First-principles data

With r²SCAN+rVV10, we obtain for Cs2GeI2Br2 (I4/mmm, tetragonal) a magnitude of the Ge quadrupole coupling constant of 17.2 MHz, a frequency of the uppermost Ge NQR line of 2.86 MHz, a Vzz at the I nucleus of 47.0 ×10²¹ V/m², a ηQ(I) of 0.06, a magnitude of the I quadrupole coupling constant of 782 MHz and a frequency of the uppermost I NQR line of 234 MHz. Calculations on ZrBi2 (I4/mcm, tetragonal) with r²SCAN+rVV10 yield a magnitude of the Bi quadrupole coupling constant of 490 MHz and a frequency of the uppermost Bi NQR line of 78.9 MHz. Calculations on MgHfIr2 (P4/mmm, tetragonal) with r2SCAN meta-GGA yield a magnitude of the Hf quadrupole coupling constant of 348 MHz and a frequency of the uppermost Hf NQR line of 74.6 MHz. With r2SCAN meta-GGA, we obtain for MnCuAl2 (P4/mmm, tetragonal) a magnitude of the Cu quadrupole coupling constant of 16.8 MHz, a frequency of the uppermost Cu NQR line of 8.40 MHz, a Vzz at the Al nucleus of 1.30 ×10²¹ V/m², a ηQ(Al) of 0.42, a magnitude of the Al quadrupole coupling constant of 4.61 MHz and a frequency of the uppermost Al NQR line of 1.34 MHz. With r2SCAN meta-GGA, we obtain for Ba2SrRhO6 (Fm-3m) a magnitude of the Sr quadrupole coupling constant of 0.073 MHz, a frequency of the uppermost Sr NQR line of 0.012 MHz, a Vzz at the Rh nucleus of -0.059 ×10²¹ V/m², a ηQ(Rh) of 0.00, a Vzz at the O nucleus of 6.06 ×10²¹ V/m² and a ηQ(O) of 0.00. Calculations on CrPd2Cu2 (C2/m, monoclinic) with r2SCAN meta-GGA yield a magnitude of the Pd quadrupole coupling constant of 50.0 MHz, a frequency of the uppermost Pd NQR line of 14.8 MHz, a Vzz at the Cu nucleus of -0.73 ×10²¹ V/m², a ηQ(Cu) of 0.63, a magnitude of the Cu quadrupole coupling constant of 3.91 MHz and a frequency of the uppermost Cu NQR line of 2.08 MHz. With r2SCAN meta-GGA, we obtain for Ag2GaBO4 (I-4, tetragonal) a magnitude of the B quadrupole coupling constant of 0.0080 MHz, a frequency of the uppermost B NQR line of 0.004 MHz, a Vzz at the O nucleus of 8.04 ×10²¹ V/m², a ηQ(O) of 0.54, a magnitude of the O quadrupole coupling constant of 4.98 MHz and a frequency of the uppermost O NQR line of 1.42 MHz. Calculations on CsRbAuCl (R3m) with r²SCAN+rVV10 yield a magnitude of the Rb quadrupole coupling constant of 1.81 MHz, a frequency of the uppermost Rb NQR line of 0.906 MHz, a Vzz at the Cl nucleus of -0.194 ×10²¹ V/m², a ηQ(Cl) of 0.00, a magnitude of the Cl quadrupole coupling constant of 0.384 MHz and a frequency of the uppermost Cl NQR line of 0.192 MHz. With r²SCAN+rVV10, we obtain for C14H9NOS (P2_1, monoclinic) a magnitude of the N quadrupole coupling constant of 4.07 MHz, a frequency of the uppermost N NQR line of 3.14 MHz, a Vzz at the S nucleus of 18.1 ×10²¹ V/m², a ηQ(S) of 0.98, a magnitude of the S quadrupole coupling constant of 30.4 MHz and a frequency of the uppermost S NQR line of 17.5 MHz. With r2SCAN meta-GGA, we obtain for ZrIrCu2 (I4/mmm, tetragonal) a magnitude of the Cu quadrupole coupling constant of 10.4 MHz and a frequency of the uppermost Cu NQR line of 5.21 MHz. Calculations on BiMoO4Cl (C2/m, monoclinic) with r2SCAN meta-GGA yield a magnitude of the Mo quadrupole coupling constant of 1.45 MHz, a frequency of the uppermost Mo NQR line of 0.398 MHz, a Vzz at the Cl nucleus of 9.64 ×10²¹ V/m², a ηQ(Cl) of 0.69, a magnitude of the Cl quadrupole coupling constant of 19.0 MHz and a frequency of the uppermost Cl NQR line of 10.2 MHz. Calculations on Zr2TiNi2 (P4/mbm, tetragonal) with r2SCAN meta-GGA yield a magnitude of the Ti quadrupole coupling constant of 9.30 MHz, a frequency of the uppermost Ti NQR line of 1.99 MHz, a Vzz at the Ni nucleus of 6.01 ×10²¹ V/m², a ηQ(Ni) of 0.04, a magnitude of the Ni quadrupole coupling constant of 23.5 MHz and a frequency of the uppermost Ni NQR line of 11.8 MHz. Calculations on ScV2 (I4/mmm, tetragonal) with r2SCAN meta-GGA yield a magnitude of the V quadrupole coupling constant of 4.17 MHz and a frequency of the uppermost V NQR line of 0.893 MHz. Calculations on BaSrPtSi (R3m, rhombohedral) with r²SCAN+rVV10 yield a magnitude of the Sr quadrupole coupling constant of 5.66 MHz, a frequency of the uppermost Sr NQR line of 0.943 MHz and a ηQ(Si) of 0.00. Calculations on CaLaMg4 (Imm2, orthorhombic) with r2SCAN meta-GGA yield a magnitude of the La quadrupole coupling constant of 31.0 MHz and a frequency of the uppermost La NQR line of 6.64 MHz. With r2SCAN meta-GGA, we obtain for Sc2CrAgC (P4/mmm) a magnitude of the Cr quadrupole coupling constant of 55.2 MHz, a frequency of the uppermost Cr NQR line of 27.6 MHz, a Vzz at the Ag nucleus of 6.57 ×10²¹ V/m², a ηQ(Ag) of 0.00, a Vzz at the C nucleus of -2.14 ×10²¹ V/m² and a ηQ(C) of 0.00. Calculations on Ba2MgRe2N6 (R-3m) with r2SCAN meta-GGA yield a magnitude of the Mg quadrupole coupling constant of 1.36 MHz, a frequency of the uppermost Mg NQR line of 0.407 MHz, a Vzz at the Re nucleus of 38.5 ×10²¹ V/m², a ηQ(Re) of 0.00, a magnitude of the Re quadrupole coupling constant of 1806 MHz and a frequency of the uppermost Re NQR line of 542 MHz. Calculations on Sr2Pt4Si3Sb (P-4m2, tetragonal) with r2SCAN meta-GGA yield a magnitude of the Sb quadrupole coupling constant of 259 MHz and a frequency of the uppermost Sb NQR line of 77.6 MHz. Calculations on CaCo2Si2N (I4/mmm, tetragonal) with r2SCAN meta-GGA yield a magnitude of the Co quadrupole coupling constant of 9.36 MHz, a frequency of the uppermost Co NQR line of 2.01 MHz, a Vzz at the Si nucleus of -0.79 ×10²¹ V/m², a ηQ(Si) of 0.00, a Vzz at the N nucleus of 0.64 ×10²¹ V/m² and a ηQ(N) of 0.00. Calculations on Ra2LaRuO6 (Fm-3m, cubic) with r2SCAN meta-GGA yield a magnitude of the Ru quadrupole coupling constant of 0.317 MHz, a frequency of the uppermost Ru NQR line of 0.095 MHz, a Vzz at the O nucleus of 4.70 ×10²¹ V/m², a ηQ(O) of 0.03, a magnitude of the O quadrupole coupling constant of 2.91 MHz and a frequency of the uppermost O NQR line of 0.872 MHz. Calculations on Ti8TaNb6 (R-3) with r2SCAN meta-GGA yield a magnitude of the Nb quadrupole coupling constant of 48.8 MHz and a frequency of the uppermost Nb NQR line of 7.99 MHz. With r2SCAN meta-GGA, we obtain for Ca2Pd2Bi (Immm, orthorhombic) a magnitude of the Pd quadrupole coupling constant of 205 MHz, a frequency of the uppermost Pd NQR line of 60.2 MHz, a Vzz at the Bi nucleus of -26.2 ×10²¹ V/m², a ηQ(Bi) of 0.47, a magnitude of the Bi quadrupole coupling constant of 267 MHz and a frequency of the uppermost Bi NQR line of 43.8 MHz. Calculations on C19H16N2OS (P1, triclinic) with r²SCAN+rVV10 yield a magnitude of the S quadrupole coupling constant of 33.7 MHz and a frequency of the uppermost S NQR line of 18.7 MHz. Calculations on Zr4CuO2 (Cmcm, orthorhombic) with r2SCAN meta-GGA yield a magnitude of the O quadrupole coupling constant of 1.00 MHz and a frequency of the uppermost O NQR line of 0.281 MHz. Calculations on TiGaAl2 (I4/mmm, tetragonal) with r2SCAN meta-GGA yield a magnitude of the Ga quadrupole coupling constant of 41.3 MHz, a frequency of the uppermost Ga NQR line of 20.6 MHz, a Vzz at the Al nucleus of -0.44 ×10²¹ V/m², a ηQ(Al) of 0.00, a magnitude of the Al quadrupole coupling constant of 1.56 MHz and a frequency of the uppermost Al NQR line of 0.468 MHz. Calculations on RbCu2NiCl8 (P-3, trigonal) with r²SCAN+U+rVV10 yield a magnitude of the Cu quadrupole coupling constant of 107 MHz, a frequency of the uppermost Cu NQR line of 53.5 MHz, a Vzz at the Ni nucleus of -0.39 ×10²¹ V/m², a ηQ(Ni) of 0.00, a magnitude of the Ni quadrupole coupling constant of 1.54 MHz and a frequency of the uppermost Ni NQR line of 0.772 MHz. With r2SCAN meta-GGA, we obtain for Ti2PtZn (I4/mmm, tetragonal) a magnitude of the Zn quadrupole coupling constant of 11.7 MHz and a frequency of the uppermost Zn NQR line of 3.50 MHz. With r2SCAN meta-GGA, we obtain for ScZr2Ti (Pmmn, orthorhombic) a magnitude of the Ti quadrupole coupling constant of 8.81 MHz and a frequency of the uppermost Ti NQR line of 1.89 MHz. With r2SCAN meta-GGA, we obtain for ScAl2Si (I4/mmm, tetragonal) a magnitude of the Al quadrupole coupling constant of 0.396 MHz, a frequency of the uppermost Al NQR line of 0.119 MHz, a Vzz at the Si nucleus of 6.38 ×10²¹ V/m² and a ηQ(Si) of 0.00. With r²SCAN+rVV10, we obtain for Ba2GaBi5 (I4mm, tetragonal) a magnitude of the Ga quadrupole coupling constant of 2.92 MHz and a frequency of the uppermost Ga NQR line of 1.46 MHz. Calculations on RbInZrF6 (P-31c, trigonal) with r2SCAN meta-GGA yield a magnitude of the In quadrupole coupling constant of 66.6 MHz, a frequency of the uppermost In NQR line of 11.1 MHz, a Vzz at the Zr nucleus of 2.96 ×10²¹ V/m², a ηQ(Zr) of 0.00, a magnitude of the Zr quadrupole coupling constant of 12.6 MHz and a frequency of the uppermost Zr NQR line of 3.78 MHz. With r2SCAN meta-GGA, we obtain for Sc3NiIn5 (P-62m, hexagonal) a magnitude of the Ni quadrupole coupling constant of 6.21 MHz and a frequency of the uppermost Ni NQR line of 3.11 MHz.